First-principles data

| Formula | Space group | Case | Theory | Remark | Result |
|---|---|---|---|---|---|
| Cd2TcBr8 | C2/m | - | r2SCAN+rVV10 | - | electron effective mass 16.00 electron masses |
| InGeBr3 | Cmcm | - | r2SCAN+rVV10 shifted to the HSE06 gap | - | theoretical onset above band gap 0.22 eV; onset of direct absorption at 10 per μm 2.91 eV; direct absorption at 589 nm 0.00 per μm; efficiency of an ideal solar cell 0.5 μm thick by direct absorption 9.9 % |
| Ag3InGa2Se6 | I-4 | Ga vacancy, Wyckoff position 2b at (0, 0, 0.5) | r2SCAN+rVV10 with HSE06 band edges | - | transition level above valence band (-1/-2) 0.78 eV; transition level below conduction band (-1/-2) 0.48 eV; transition level above valence band (-2/-3) 1.09 eV; transition level below conduction band (-2/-3) 0.18 eV |
| HfSnO4 | Cmmm | - | r2SCAN meta-GGA | - | shear modulus (Hill average) 105.2 GPa; Young's modulus (Hill average) 272.3 GPa; Poisson's ratio (Hill average) 0.294; longitudinal speed of sound in a polycrystal 6.662 km/s; transverse speed of sound in a polycrystal 3.598 km/s |
| Rb2LiAlF6 | P-3m1 | - | r2SCAN meta-GGA | - | lattice constant a 5.861 Å; lattice constant c 4.900 Å |
| K2NdP5O15 | Cc | - | r2SCAN meta-GGA | - | electron density of states mass 0.54 m_e; effective density of conduction states at 300 K 1e+19 per cm³; distance to the next conduction band 0.46 eV; hole mass 41 m_e; hole density of states mass 16 m_e; effective density of valence states at 300 K 1.6e+21 per cm³ |
| ZnBe3O4 | I-42m | at 600 K | r2SCAN meta-GGA | - | lattice thermal conductivity (a) 16 W/(m K); lattice thermal conductivity (b) 16 W/(m K); lattice thermal conductivity (c) 17 W/(m K) |
| PtSeTe/W0.5Mo0.5Se2 heterobilayer | - | - | r2SCAN+rVV10 | - | binding energy 15.86 meV/Å²; spacing 3.663 Å; interface dipole -0.076 eV |
| SrAuAl | P-6m2 | - | r2SCAN meta-GGA | - | states at the Fermi level per eV per atom of its element (Sr 4d) 0.43; states at the Fermi level per eV per atom of its element (Au 5d) 0.092; states at the Fermi level per eV per atom of its element (Al 3p) 0.99 |
| La2YHfN4 | P2/m | - | r2SCAN meta-GGA | - | permittivity at 633 nm (ε1) 5.2; permittivity at 633 nm (ε2) 1.9 |
| rhombohedral TiNb3O6 (10-11) with a cubic Co2MnSi (110) overlayer | - | - | r2SCAN+rVV10 | this method failed a lab check: work of separation | work of separation 1.41 J/m² |
| CrAsTe | Pca21 | 300 K | r2SCAN meta-GGA | - | frequency below which heat is carried in 100 nm grains (50%) 69 cm-1; frequency below which heat is carried in 100 nm grains (90%) 111 cm-1 |
| SrCuV2O7 | Pnma | - | r2SCAN meta-GGA | - | formation energy -2.45 eV per atom |
| MgPb3SeSTe2 | Pm | - | r2SCAN meta-GGA | - | lowest optical phonon at the zone centre (negative if imaginary) 17.49 cm⁻¹ |
| Nb6C3N2 | C2/m | - | DFT (PBEsol) | without LO-TO splitting | highest zone-center phonon 707 cm⁻¹ |
| Sc5AgIn4 | P4/mmm | - | r2SCAN meta-GGA | - | states at the Fermi level per eV per atom of its element (Sc 3d) 0.92; states at the Fermi level per eV per atom of its element (Ag 4d) 0.083; states at the Fermi level per eV per atom of its element (In 5s) 0.022; states at the Fermi level per eV per atom of its element (In 5p) 0.18 |
| MoRuHg | I4mm | - | r2SCAN meta-GGA | - | lowest optical phonon at the zone centre (negative if imaginary) 74.07 cm⁻¹ |
| TiRh5Zn4 | P4/mmm | - | r2SCAN meta-GGA | - | plasma frequency 4.98 eV; rms Fermi velocity 5.87 ×10⁵ m/s; resistivity times mean free path 12.0 ×10⁻¹⁶ Ω m²; lowest plasma frequency 4.23 eV; highest plasma frequency 5.32 eV; resistivity times mean free path along best axis 10.7 ×10⁻¹⁶ Ω m² |
| Er2MgSi2(210) surface | P4/mbm | - | r2SCAN meta-GGA | - | work function 4.08 eV |
| Na5Sm4Si4O16F | I-4 | - | r2SCAN meta-GGA | - | hole mass (in the ab plane) 20 m_e; hole mass (along c) 5.4 m_e |
| Al5B3C6 | Cm | - | diffusion Monte Carlo on cohesion (with LDA's fixed nodes, against r2SCAN) | - | correction by diffusion Monte Carlo to the cohesive energy -0.04 eV per atom |
| tetragonal LaCuOSe (101) covered by tetragonal Pd4S (100) | - | - | r2SCAN+rVV10 with HSE06 band edges | this method failed a lab check: a barrier's change between two metals on one substrate | electron barrier 1.79 eV; hole barrier 0.83 eV |
| MgZrZnIn(100) surface | Pmmm | ZnIn termination above MgZr | r2SCAN meta-GGA | - | work function 3.88 eV |
| Ba2ZnBiAs | P21/m | n-type conduction | r2SCAN + spin-orbit coupling | The undoped crystal's own electrons and holes change the coefficient by 10 μV/K or more up to 10¹⁹ per cm³ at 600 K and up to 10²⁰ at 900 K, and the second set's often at heavier doping and lower temperature too. Those values, of which some even have their sign reversed, hang on the gap, and on giving electrons and holes the same relaxation time. r2SCAN usually makes a gap too narrow. HSE06 gives these bands a gap of 0.57 eV | Seebeck coefficient at 300 K (doping 1e+18 per cm³) -561 μV/K; Seebeck coefficient at 300 K (doping 1e+19 per cm³) -365 μV/K; Seebeck coefficient at 300 K (doping 1e+20 per cm³) -183 μV/K; Seebeck coefficient at 300 K (doping 1e+21 per cm³) -52 μV/K |